First-principles data

compound	space group	case	theory	result
SnSi6C	P3m1	at p = 15 GPa	GGA-PBEsol	unit-cell parameter a 3.496 angstrom; cell parameter along the c axis 12.48 angstrom; density 3.763 g/cm^3; mean NN distance 2.167 angstrom; minimum first-shell coordination distance d_min of C 2.065 angstrom; longest C–neighbour distance in the first coordination sphere 2.142 angstrom
Ce8Gd2O19	P-4m2	-	r²SCAN	electric field gradient (EFG) Vzz at gadolinium nuclei -12.1 ×10²¹ V/m²; Gd quadrupolar asymmetry parameter ηQ 0.37; unsigned quadrupole coupling constant (QCC) of Gd 370 MHz; highest Gd NQR frequency 189 MHz
TaRu2	I41/amd	-	PET-OMat-S (machine-learned potential)	polycrystalline shear modulus in the Voigt-Reuss-Hill approximation 84.55 GPa; E_Hill 228.0 GPa; stiffness matrix element C11 321.0 GPa; stiffness matrix element C12 232.9 GPa; stiffness matrix element C13 198.9 GPa; stiffness matrix element C33 355.6 GPa
YRhAl11	C2/m	-	r²SCAN	elastic constant C46 -10.5 GPa